We ran r²SCAN+rVV10 on GeH2I2 (C2/m) and found that its magnitude of e²qQ/h at the H site is 0.224 MHz, its highest NQR transition frequency for H is 0.168 MHz, its electric field gradient V_zz at I is 1.01 ×10²¹ V/m², its I-site field-gradient asymmetry parameter is 0.06, its magnitude of e²qQ/h at the I site is 16.8 MHz and its highest NQR transition frequency for I is 5.05 MHz.

We ran PET-OMat-S (machine-learned potential) on HfCuNi (I4mm) and found that its softest optical mode frequency at q = 0 (negative if unstable) is 161.7 cm⁻¹.

When the point defect Mn_{Si} in O-Hf-Si glass (16.7 at.% Hf and 16.7 at.% Si, balance O) is calculated with DFT-HSE06 (remark: this method missed its lab check; a learned potential made the glass), the standard deviation over sites of the vertical charge transition level above the VBM, charge +1 to 0 is 0.34 eV, the standard deviation over sites of the vertical charge transition level above the VBM, charge 0 to -1 is 0.44 eV, the standard deviation over sites of the vertical charge transition level above the VBM, charge -1 to 0 is 0.53 eV, the standard deviation over sites of the vertical charge transition level above the VBM, charge -1 to -2 is 0.78 eV and the standard deviation over sites of the vertical charge transition level above the VBM, charge -2 to -1 is 0.57 eV.

We ran DFT-r2SCAN on a (110)-oriented ScZr₄Te₈ surface (C2/m) and found that its surface energy per unit area is 0.32 J/m^2.

We ran r²SCAN+rVV10 on CmOBr (P4/nmm) and found that its in-plane (ab) hole effective mass is 2.4 m_e.

We ran r²SCAN with HSE06 band edges on Mg on La's site in La2MgGeO6 (R-3) (in the growth that favours it most) (remark: further charges may be stable) and found that its midgap formation energy is 0.79 eV.

When AgScP₂O₇ (P2₁/c) (temperature: 300 K) is calculated with DFT-r2SCAN, the κ_L is 1.0 W/mK, the lattice thermal conductivity κ_l in the absence of isotopic disorder is 1.0 W/mK, the lattice contribution to the thermal conductivity with 100 nm grains is 1.0 W/mK, the lattice thermal diffusivity is 0.48 mm²/s and the heat capacity at constant volume (C_v) is 2.17 MJ/(m³ K).

When Ag3BiSe4 (C2/m) is calculated with TASK, the mean density of states in a window of roughly ±0.2 eV centred on E_F is 0.360 states/eV per atom.

When C₃₄H₄₂Si₄ (P-1) is calculated with r²SCAN+rVV10, the Si 3p PDOS per atom integrated over occupied states is 1.9, the occupied Si 3p band centre relative to the VBM is -5.52 eV, the C 2p PDOS per atom integrated over occupied states is 3.3, the occupied C 2p band centre relative to the VBM is -4.96 eV, the H 1s PDOS per atom integrated over occupied states is 0.6 and the occupied H 1s band centre relative to the VBM is -5.12 eV.

When K₂H₄FeS₂O₁₀ (P-1) is calculated with DFT-r2SCAN, the E_form is -1.60 eV/atom.

When La₂Mg₄CuAg (Amm2) is calculated with DFT-r2SCAN, the nearest-neighbour Mg–Cu distance is 2.73 angstrom, the nearest-neighbour Mg–Ag distance is 2.82 angstrom, the nearest-neighbour La–Cu distance is 2.97 angstrom and the nearest-neighbour La–Ag distance is 3.00 angstrom.

We ran DFT-PBEsol on Sr₂₃Ni₂₄GaO₇₂ (P1) (remark: the magnetic order is undecided) and found that its magnetization M is 0.01 μB per atom.

When Nb2W3Mo4 (P-3m1) is calculated with MACE-MPA-0 (machine-learned potential), the E_form is -0.09 eV/atom.

We ran DFT-r2SCAN on Ti₂Ge₃Si (C222₁) and found that its interband part of Im ε(ω) at a photon energy of 3 eV is 21 and its interband part of Im ε(ω) at a photon energy of 5 eV is 17.

When a (010)-oriented HfZr₅C₅ surface (C2/m) is calculated with DFT-r2SCAN, the surface energy per unit area is 1.64 J/m^2.

We ran DFT-r2SCAN on NbWFe₄ (F-43m) and found that its electric field gradient V_zz at Nb is 0.00 ×10²¹ V/m², its electric field gradient V_zz at W is 0.00 ×10²¹ V/m², its electric field gradient V_zz at Fe is -3.56 ×10²¹ V/m² and its Fe-site field-gradient asymmetry parameter is 0.00.